Simulation summary

When Ca₂N₂Zr in P3̄m1, #164 is calculated with r²SCAN+rVV10, the cell volume V is 86.00 Å³ and the number of formula units Z is 1.
We ran WC on AsBr₆Cs₂Na in Fm3̄m, #225 and found that its cell volume V is 1305 Å³ and its number of formula units Z is 4.
We ran r2SCAN meta-GGA on La₂Pt₃RhZn₄ in P4̄m2, #115 and found that its cell volume V (10 atoms) is 190.9 Å³ and its volume per atom is 19.09 Å³.
We ran DFT (PBE) on B₄CrPr in Pbam, #55 and found that its cell volume V is 254.2 Å³ and its number of formula units Z is 4.
When Ag₄Pt₅Ti₃ in Cm, #8 is calculated with EAM (force field), the cell volume V (Z = 2) is 384.4 Å³.
We ran DFT (PBEsol) on Cd4SnSe5 in I4/mmm and found that its cell volume V is 460.3 Å³ and its number of formula units Z is 2.
We ran HSE06 hybrid DFT on Ba3Pb2Nb4O15 in P3m1 and found that its cell volume V is 335.2 Å³, its number of formula units Z is 1 and its volume per atom is 13.97 Å³.
We ran SevenNet-0 (machine-learned potential) on Zr2PdNi3In2 in P-4m2 (remark: doubtful: it relaxed to a cell whose proportions differ from the given one's by over 8%) and found that its cell volume V is 131.5 Å³ and its number of formula units Z is 1.
We ran DFT (PBEsol) on Fe₂P₄RhRu in Pm, #6 and found that its cell volume V is 97.29 Å³ and its number of atoms in the cell is 8.
We ran MACE-MPA-0 (machine-learned potential) on Ta3NbC4 in P4/mmm and found that its cell volume V is 89.98 Å³ and its number of formula units Z is 1.
When LuN in Fm-3m is calculated with BEEF-vdW, the cell volume V is 109.4 Å³ and the number of formula units Z is 4.
We ran r2SCAN meta-GGA on Cu₄S₆SeTe in P1, #1 and found that its cell volume V is 234.5 Å³ and its number of atoms in the cell is 12.